ordered GeAs₀.₂₅P₀.₇₅ (I4mm) by DFT-PBEsol → volume of the unit cell 288.9 Å³, number of atoms in the cell 16, volume per atom 18.06 Å³
NbBe₅ (P6/mmm) by DFT-PBE → unit cell volume 57.24 Å³, number of formula units Z 1
RbNbOI₄ (C2) by r2SCAN+rVV10 → cell volume V (14 atoms) 475.7 Å³
K₂TeCl₄Br₂ (I4/mmm) by OFR2 → unit cell volume 529.1 Å³, number of formula units Z 2
MgFe₂PdO₆ (R3) by r2SCAN+U → volume of the conventional unit cell (hexagonal axes, 30 atoms) 309.3 Å³
Ca₃ZnO₄ (Cmmm) by MACE-MPA-0 (machine-learned potential) → unit cell volume (16 atoms) 210.1 Å³, volume per atom 13.13 Å³
SbSCl (P3m1) by rVV10 → unit-cell volume 80.50 Å³, number of formula units Z 1, volume per atom 26.83 Å³
SrCuO3 (Pm-3m) by DFT (r2SCAN) → volume of the conventional unit cell (5 atoms) 56.25 Å³, volume per atom 11.25 Å³